Crystal	Symmetry	Functional	Result
chalcopyrite magnesium germanium diarsenide	-	PBEsol	unit cell volume (Z = 4) 393.6 Å³; volume per atom 24.60 Å³
rock-salt calcium monotelluride	-	r2SCAN	conventional cell volume (8 atoms) 260.4 Å³; volume per atom 32.56 Å³
LaPdGe2	Cmcm	r2SCAN	conventional cell volume (16 atoms) 338.9 Å³; volume per atom 21.18 Å³
Y12Fe3In2	I4/mmm	r2SCAN	volume of the unit cell 938.4 Å³; number of atoms in the cell 34
Al5GaN6	P3m1	MACE-MPA-0+D3(BJ) (machine-learned potential)	volume of the conventional unit cell 127.2 Å³; number of formula units Z 1
vanadium ferrite (Fe2VO4)	Imma	r2SCAN	conventional cell volume 294.0 Å³; number of formula units Z 4
Sr2GdCu2RuO8	P4/mbm	r2SCAN+U	conventional cell volume (Z = 2) 340.8 Å³; volume per atom 12.17 Å³
LaMgPd2Al	P4/nmm	r2SCAN	volume of the conventional unit cell 207.6 Å³; number of atoms in the cell 10
Si2H2Cl4	P21/c	SevenNet-0+D3(BJ) (machine-learned potential)	unit cell volume (Z = 2) 362.7 Å³
Na2TiMoO6	P4/mmm	PBEsol	unit cell volume 114.3 Å³; number of atoms in the cell 10
Na2CuCl3	I4/mmm	HSE06	volume of the unit cell (12 atoms) 247.0 Å³
CaNiPt2Al2	Cmmm	HSE06	volume of the unit cell 199.6 Å³; number of formula units Z 2